First-principles data

| Compound | Space group | Functional | Remark | Result |
|---|---|---|---|---|
| cubic double perovskite Sr2MnTeO6 | - | PBEsol | not the ground state | unit cell volume 513.1 Å³; number of formula units Z 4; volume per atom 12.83 Å³ |
| diamond cubic Si | Fd-3m | LAK | - | unit cell volume (8 atoms) 162.9 Å³; volume per atom 20.37 Å³ |